PET-OMat-S (machine-learned potential) predicts that Bi₅Se₈(001) surface (F4̄3m, cubic) (11.9 Å film) has a surface energy γ of 0.1 J/m2.
r2SCAN predicts that Y₄ScCu₅(101) surface (P4/mmm, tetragonal) (13.3 Å film) has a surface energy γ of 1.5 J/m2.
PBEsol predicts that Ni₈SnAs₂(001) surface (P1̄, triclinic) (6.0 Å film) has a surface energy γ of 1.7 J/m2.
r2SCAN predicts that the (0001) surface of Sr7LaTa6V2O24 (R3) has a surface energy γ of 1.3 J/m2.
r2SCAN gives NiCu₂Al(100) surface (I4̄m2, tetragonal) (5.4 Å film) a surface energy γ of 1.9 J/m2.
r2SCAN predicts that pyrochlore Ho₂Sn₂O₇(111) surface has a surface energy γ of 1.4 J/m2.
HSE12s predicts that Mg₂LaY₂(001) surface (Cmcm, orthorhombic) (11.0 Å film) (remark: doubtful: it includes the strain energy of another functional's geometry) has a surface energy γ of 0.9 J/m2.
r2SCAN predicts that Pb₂Ti₃O₈(010) surface (Cmc2₁, orthorhombic) has a surface energy γ of 0.2 J/m2.
r2SCAN+rVV10 gives the (110) surface of TaXe8I7F56 (I4) a surface energy γ of 0.2 J/m2.
r2SCAN+rVV10 gives EuGe2-type SrGe₂(112̄2) surface a surface energy γ of 0.8 J/m2.
r2SCAN predicts that Ba₅Bi₂O₂(001) surface (C2/m, monoclinic) (15.5 Å film) has a surface energy γ of 0.5 J/m2.
r2SCAN predicts that Nb₆NiAl(210) surface (Pm3̄, cubic) has a surface energy γ of 2.3 J/m2.
HSE06 gives Fr₄RbBr₅(100) surface (Immm, orthorhombic) (7.7 Å film) a surface energy γ of 0.2 J/m2.
PBEsol predicts that the (010) surface of ScNiGe (Pnma) (8.1 Å film) has a surface energy γ of 1.9 J/m2.
LDA predicts that Cd₄ZnSSe₄(112̄0) surface (R3m, rhombohedral) (6.3 Å film) (remark: doubtful: it includes the strain energy of another functional's geometry) has a surface energy γ of 0.5 J/m2.
r2SCAN gives Sr₂CuO₃(101) surface (Immm, orthorhombic) (terminated by Sr over O) (remark: The ionisation energy lies outside the usual range, so it may be wrong) a surface energy γ of 1.3 J/m2.
r2SCAN gives the (010) surface of SrCrO4 (P21/c) (ending in half a plane of O over O, SrCrO, O, O, SrCrO, O, 2 O and O) a surface energy γ of 0.4 J/m2.
r2SCAN+U gives FeCrO₃(0001) surface (R3̄, rhombohedral) (terminated by Fe over 3 O) a surface energy γ of 1.2 J/m2.
LDA predicts that CoNiCu₂(112̄0) surface (R3m, rhombohedral) (3.7 Å film) (remark: doubtful: it includes the strain energy of another functional's geometry) has a surface energy γ of 3.0 J/m2.
Experimentally, Al2O3 (phase not stated) has a mean surface energy of 0.905 J/m² (face). r2SCAN gives the (100) surface of theta-Al2O3 (C2/m) (ending in O over AlO) a surface energy γ of 0.8 J/m2.
r2SCAN gives Hf₂Nb₂Mn₆GaAl(0001) surface (P3m1, trigonal) a surface energy γ of 2.0 J/m2.
r2SCAN gives CuBe₂P₂N₅(100) surface (Cmc2₁, orthorhombic) a surface energy γ of 0.8 J/m2.
r2SCAN predicts that In₄PAs₃(010) surface (Cm, monoclinic) (4.3 Å film) has a surface energy γ of 0.5 J/m2.
HSE06 gives NbSi₂C₃(100) surface (Imm2, orthorhombic) (9.4 Å film) (remark: doubtful: it includes the strain energy of another functional's geometry) a surface energy γ of 1.9 J/m2.
r2SCAN+rVV10 gives Cs₄TeO₅(112) surface (I4, tetragonal) a surface energy γ of 0.4 J/m2.
PBEsol predicts that RbKCl₂(110) surface (Fm3̄m, cubic) (5.4 Å film) has a surface energy γ of 0.2 J/m2.
r2SCAN gives WSi₂B₂(211) surface (Aea2, orthorhombic) (remark: may be polar) a surface energy γ of 2.2 J/m2.
r2SCAN predicts that double perovskite BaLaMn₂O₆(101) surface (terminated by a half-occupied layer of BaO over MnO₂) has a surface energy γ of 1.3 J/m2.
r2SCAN predicts that the (102) surface of La2Ni4ZnSi3 (P-4m2) (no spin) has a surface energy γ of 1.4 J/m2.
r2SCAN gives YbCo₂Al₉(112̄0) surface (P6/mmm, hexagonal) (no spin) a surface energy γ of 1.5 J/m2.
r2SCAN predicts that Sc₃Fe₇B₂(112̄6) surface (R3̄m, rhombohedral) has a surface energy γ of 2.3 J/m2.
LDA predicts that SrFeO₂Cl(110) surface (C2/m, monoclinic) (10.8 Å film) (remark: not the ground state; doubtful: it includes the strain energy of another functional's geometry) has a surface energy γ of 0.9 J/m2.